Simulation summary

Q: What does r2SCAN+rVV10 give for SbS2 [C2/m, #12]?
A: The cell volume is 279.4 Å³ and the number of formula units Z is 4.

Q: What does rSCAN give for GaAlN2 [P3m1]?
A: The cell volume is 43.48 Å³ and the number of formula units Z is 1.